Simulation summary

Formula & Space group & Method & Remark & Result \\
\hline
TlTaCl$_{6}$ & P$\bar{3}$m1, No. 164 & GGA-PBE & - & unit cell volume (8 atoms) 404.2 Å³ \\
CsRbHfSe$_{3}$ & C2/c, No. 15 & r²SCAN+rVV10 & - & cell volume V 844.6 Å³; number of formula units Z 4; volume per atom 35.19 Å³ \\
KLaTe2 & R-3m & GGA-PBE & - & cell volume V (hexagonal axes, Z = 3) 476.3 Å³ \\
ordered PbSi$_{3.5}$Ge$_{0.5}$ & Cm, No. 8 & PET-OMAD-S (machine-learned potential) & - & unit cell volume (20 atoms) 469.9 Å³; volume per atom 23.50 Å³ \\
RuBN2 & P-6m2 & LDA & doubtful: it relaxed to a cell whose proportions differ from the given one's by over 8% & volume of the conventional unit cell 42.27 Å³; number of atoms in the cell 4; volume per atom 10.57 Å³ \\
Ba4AuN & Cmcm & r²SCAN & - & volume of the conventional unit cell (Z = 4) 1011 Å³ \\
rock-salt ErSb & Fm-3m & r²SCAN+rVV10 & - & volume of the conventional unit cell 228.2 Å³; number of formula units Z 4 \\
NaSnP & P$\bar{3}$m1, No. 164 & r²SCAN+rVV10 & - & unit cell volume 151.4 Å³; number of formula units Z 2 \\
HfNiSi$_{2}$ & Pmn2$_{1}$, No. 31 & AM05 & - & cell volume V 109.6 Å³; number of atoms in the cell 8 \\
W$_{4}$Re$_{8}$Al$_{8}$Si$_{15}$Bi$_{4}$Sb & I4/mmm, No. 139 & r²SCAN & - & unit cell volume 2544 Å³; number of atoms in the cell 160 \\
Cs7Fe4Te8 & R3m & r²SCAN+rVV10 & - & conventional cell volume (hexagonal axes, Z = 3) 2329 Å³ \\
GeSi$_{2}$C$_{2}$Sn & Imm2, No. 44 & PET-OMAD-S (machine-learned potential) & - & unit cell volume (12 atoms) 180.4 Å³ \\